Within r2SCAN meta-GGA, tetragonal HfPd9Ga2 (P4/mmm, No. 123) is found to have an electric field gradient V_zz at Hf of -0.65 ×10²¹ V/m², a hafnium electric field gradient (EFG) asymmetry parameter of 0.00, a magnitude of e²qQ/h at the Hf site of 52.9 MHz, a highest Hf NQR frequency of 11.3 MHz, an electric field gradient V_zz at Ga of 0.25 ×10²¹ V/m² and a gallium electric field gradient (EFG) asymmetry parameter of 0.00. Within r2SCAN+rVV10, tetragonal Ba2NiRhSi2 (P-4m2, No. 115) is found to have an electric field gradient V_zz at Ba of -10.8 ×10²¹ V/m², a barium electric field gradient (EFG) asymmetry parameter of 0.01, a magnitude of e²qQ/h at the Ba site of 61.4 MHz, a highest Ba NQR frequency of 30.7 MHz, an electric field gradient V_zz at Ni of -1.22 ×10²¹ V/m² and a nickel electric field gradient (EFG) asymmetry parameter of 0.00. Within r2SCAN+U, K2TiF5 (Pnma) is found to have an electric field gradient V_zz at Ti of -4.88 ×10²¹ V/m², a titanium electric field gradient (EFG) asymmetry parameter of 0.95, a magnitude of e²qQ/h at the Ti site of 29.1 MHz and a highest Ti NQR frequency of 5.63 MHz. Within r2SCAN meta-GGA, Sr3AuAl3Ge2 (P-62m) is found to have an electric field gradient V_zz at Sr of 2.15 ×10²¹ V/m², a strontium electric field gradient (EFG) asymmetry parameter of 0.46, a magnitude of e²qQ/h at the Sr site of 15.8 MHz, a highest Sr NQR frequency of 2.59 MHz, an electric field gradient V_zz at Al of -1.27 ×10²¹ V/m² and an aluminum electric field gradient (EFG) asymmetry parameter of 0.34. Within r2SCAN meta-GGA, orthorhombic NaTl3Nb4O9(PO4)2 (Ama2, No. 40) is found to have an electric field gradient V_zz at Na of 1.29 ×10²¹ V/m², a sodium electric field gradient (EFG) asymmetry parameter of 0.17, a magnitude of e²qQ/h at the Na site of 3.23 MHz and a highest Na NQR frequency of 1.62 MHz. Within r2SCAN+rVV10, orthorhombic FrP7 (Pbcm, No. 57) is found to have an electric field gradient V_zz at Fr of -15.1 ×10²¹ V/m² and a francium electric field gradient (EFG) asymmetry parameter of 0.58. monoclinic KPHSe3 (C2/m, No. 12) was studied in r2SCAN+rVV10, where its electric field gradient V_zz at H equals 0.36 ×10²¹ V/m², its hydrogen electric field gradient (EFG) asymmetry parameter equals 0.25, its magnitude of e²qQ/h at the H site equals 0.025 MHz and its highest H NQR frequency equals 0.020 MHz. Within r2SCAN+rVV10, monoclinic HgIBr3 (C2/m, No. 12) is found to have an electric field gradient V_zz at I of 136 ×10²¹ V/m², an iodine electric field gradient (EFG) asymmetry parameter of 0.31, a magnitude of e²qQ/h at the I site of 2260 MHz and a highest I NQR frequency of 666 MHz. Ba3LaInS6 (R-3c) was studied in r2SCAN+rVV10, where its electric field gradient V_zz at S equals 5.38 ×10²¹ V/m², its sulfur electric field gradient (EFG) asymmetry parameter equals 0.23, its magnitude of e²qQ/h at the S site equals 9.02 MHz and its highest S NQR frequency equals 4.55 MHz. rhombohedral Na3Tl3CoO8 (R-3m, No. 166) was studied in r2SCAN meta-GGA, where its electric field gradient V_zz at Na equals -0.90 ×10²¹ V/m², its sodium electric field gradient (EFG) asymmetry parameter equals 0.89, its magnitude of e²qQ/h at the Na site equals 2.27 MHz, its highest Na NQR frequency equals 1.28 MHz, its electric field gradient V_zz at Tl equals 23.0 ×10²¹ V/m² and its thallium electric field gradient (EFG) asymmetry parameter equals 0.26. Within r2SCAN meta-GGA, tetragonal NiRh5Zn2B2 (P4/mbm, No. 127) is found to have an electric field gradient V_zz at Ni of 1.46 ×10²¹ V/m², a nickel electric field gradient (EFG) asymmetry parameter of 0.00, a magnitude of e²qQ/h at the Ni site of 5.74 MHz, a highest Ni NQR frequency of 2.87 MHz, an electric field gradient V_zz at Zn of -1.32 ×10²¹ V/m² and a zinc electric field gradient (EFG) asymmetry parameter of 0.31. Within r2SCAN meta-GGA, tetragonal ZrPd6Al (P4/mmm, No. 123) is found to have an electric field gradient V_zz at Zr of -0.03 ×10²¹ V/m², an electric field gradient V_zz at Al of -0.14 ×10²¹ V/m², an aluminum electric field gradient (EFG) asymmetry parameter of 0.00, a magnitude of e²qQ/h at the Al site of 0.488 MHz and a highest Al NQR frequency of 0.146 MHz. Within r2SCAN meta-GGA, monoclinic Ca2AuZn (P2_1/m, No. 11) is found to have an electric field gradient V_zz at Zn of 4.68 ×10²¹ V/m², a zinc electric field gradient (EFG) asymmetry parameter of 0.43, a magnitude of e²qQ/h at the Zn site of 13.8 MHz and a highest Zn NQR frequency of 4.01 MHz. Within r2SCAN meta-GGA, tetragonal ErCr4Al8 (I4/mmm, No. 139) is found to have an electric field gradient V_zz at Cr of -3.25 ×10²¹ V/m², a chromium electric field gradient (EFG) asymmetry parameter of 0.17, a magnitude of e²qQ/h at the Cr site of 11.8 MHz and a highest Cr NQR frequency of 5.92 MHz. tetragonal YMnRuP2 (I-4m2, No. 119) was studied in r2SCAN meta-GGA, where its electric field gradient V_zz at Y equals -3.69 ×10²¹ V/m², its yttrium electric field gradient (EFG) asymmetry parameter equals 0.08, its electric field gradient V_zz at Mn equals -0.68 ×10²¹ V/m², its manganese electric field gradient (EFG) asymmetry parameter equals 0.22, its magnitude of e²qQ/h at the Mn site equals 5.41 MHz and its highest Mn NQR frequency equals 1.61 MHz. Within r2SCAN meta-GGA, orthorhombic Bi(SeO3)Cl (Pnma, No. 62) is found to have an electric field gradient V_zz at Cl of -5.48 ×10²¹ V/m², a chlorine electric field gradient (EFG) asymmetry parameter of 0.74, a magnitude of e²qQ/h at the Cl site of 10.8 MHz and a highest Cl NQR frequency of 5.89 MHz. AgHfCl6 (C2/m) was studied in r2SCAN+rVV10, where its electric field gradient V_zz at Ag equals -3.77 ×10²¹ V/m², its silver electric field gradient (EFG) asymmetry parameter equals 0.17, its electric field gradient V_zz at Hf equals -23.9 ×10²¹ V/m², its hafnium electric field gradient (EFG) asymmetry parameter equals 0.13, its magnitude of e²qQ/h at the Hf site equals 1948 MHz and its highest Hf NQR frequency equals 417 MHz. Within r2SCAN meta-GGA, rhombohedral HfNb3Co8 (R3m, No. 160) is found to have an electric field gradient V_zz at Hf of 0.16 ×10²¹ V/m², a hafnium electric field gradient (EFG) asymmetry parameter of 0.00, a magnitude of e²qQ/h at the Hf site of 13.2 MHz and a highest Hf NQR frequency of 2.83 MHz. monoclinic Pu3Au4Zn2 (C2/m, No. 12) was studied in r2SCAN meta-GGA, where its electric field gradient V_zz at Zn equals 7.54 ×10²¹ V/m², its zinc electric field gradient (EFG) asymmetry parameter equals 0.19, its magnitude of e²qQ/h at the Zn site equals 22.3 MHz and its highest Zn NQR frequency equals 6.63 MHz. Within r2SCAN meta-GGA, tetragonal Ca5Ge2As (I4/mcm, No. 140) is found to have an electric field gradient V_zz at Ge of 13.2 ×10²¹ V/m², a germanium electric field gradient (EFG) asymmetry parameter of 0.28, a magnitude of e²qQ/h at the Ge site of 62.6 MHz, a highest Ge NQR frequency of 10.4 MHz and an electric field gradient V_zz at As of 1.56 ×10²¹ V/m². Within r2SCAN+U, trigonal YbCrTeO6 (P-31c, No. 163) is found to have an electric field gradient V_zz at Cr of 0.76 ×10²¹ V/m², a chromium electric field gradient (EFG) asymmetry parameter of 0.06, a magnitude of e²qQ/h at the Cr site of 2.77 MHz, a highest Cr NQR frequency of 1.39 MHz, an electric field gradient V_zz at Te of 3.23 ×10²¹ V/m² and a tellurium electric field gradient (EFG) asymmetry parameter of 0.26. hexagonal Mg2Fe3Ge (P6_3/mmc, No. 194) was studied in r2SCAN meta-GGA, where its electric field gradient V_zz at Ge equals -13.7 ×10²¹ V/m², its germanium electric field gradient (EFG) asymmetry parameter equals 0.00, its magnitude of e²qQ/h at the Ge site equals 64.8 MHz and its highest Ge NQR frequency equals 10.8 MHz. orthorhombic BaCaMgSbP (Cmc2_1, No. 36) was studied in r2SCAN+rVV10, where its electric field gradient V_zz at Ba equals 9.23 ×10²¹ V/m², its barium electric field gradient (EFG) asymmetry parameter equals 0.72, its magnitude of e²qQ/h at the Ba site equals 52.7 MHz, its highest Ba NQR frequency equals 28.5 MHz, its electric field gradient V_zz at Ca equals -1.05 ×10²¹ V/m² and its calcium electric field gradient (EFG) asymmetry parameter equals 0.83. Within r2SCAN meta-GGA, trigonal Ag2Cr2TiS6 (P-31m, No. 162) is found to have an electric field gradient V_zz at Ti of -0.022 ×10²¹ V/m², a magnitude of e²qQ/h at the Ti site of 0.133 MHz, a highest Ti NQR frequency of 0.029 MHz, an electric field gradient V_zz at S of -2.66 ×10²¹ V/m² and a sulfur electric field gradient (EFG) asymmetry parameter of 0.91.